DFT results

GGA-PBEsol gives magnesium indium selenide (MgIn2Se4) (I-4) a conventional cell volume (Z = 2) of 390.0 Å³ and a volume per atom of 27.86 Å³. GGA-PBEsol predicts that Mg2Sn2GeO8 (C2) has a conventional cell volume (Z = 2) of 306.8 Å³. GGA-PBEsol predicts that Sc4TiMnPt6 (P-3m1) has a conventional cell volume of 200.7 Å³ and a number of atoms in the cell of 12. GGA-PBEsol gives KNa3O2 (Pn-3m) a conventional cell volume of 195.3 Å³, a number of formula units Z of 2 and a volume per atom of 16.27 Å³. GGA-PBEsol gives Th2N2Te (I4/mmm) a conventional cell volume of 212.8 Å³ and a number of formula units Z of 2. HSE predicts that HfTe4 (P4/mcc) has a conventional cell volume of 317.9 Å³ and a number of atoms in the cell of 10. CHGNet 0.3.0 (machine-learned potential) gives Hf2Ti2PdCu (Cmmm) (remark: doubtful: it relaxed to a cell whose proportions differ from the given one's by over 8%) a conventional cell volume (Z = 2) of 211.0 Å³ and a volume per atom of 17.58 Å³. PET-OMat-S (machine-learned potential) predicts that MnFePt6 (Fm-3m) (remark: not the ground state) has a conventional cell volume (Z = 4) of 480.8 Å³ and a volume per atom of 15.02 Å³. vdW-DF-cx gives TiAu4 (I4/mmm) (remark: doubtful: it relaxed to a cell whose proportions differ from the given one's by over 8%) a conventional cell volume (10 atoms) of 182.8 Å³ and a volume per atom of 18.28 Å³. rVV10 predicts that Bi3AsSe6 (R3m) has a conventional cell volume (hexagonal axes, 30 atoms) of 852.2 Å³. LDA predicts that L12 Fe3Ga has a conventional cell volume (4 atoms) of 44.79 Å³ and a volume per atom of 11.20 Å³. r²SCAN gives K3AsSe4 (Pnma) a conventional cell volume (Z = 4) of 1032 Å³. Stillinger-Weber (force field) predicts that Cd4SeTe3 (Pmm2) has a conventional cell volume of 258.5 Å³ and a number of formula units Z of 1. GGA-PBEsol predicts that MgPb2Sn2Se5 (Imm2) has a conventional cell volume of 523.0 Å³, a number of formula units Z of 2 and a volume per atom of 26.15 Å³. r²SCAN predicts that Co4RhS8 (C2/m) has a conventional cell volume (26 atoms) of 400.7 Å³. MACE-MPA-0 (machine-learned potential) gives Sr2MgIn3 (Cm) a conventional cell volume (12 atoms) of 363.8 Å³.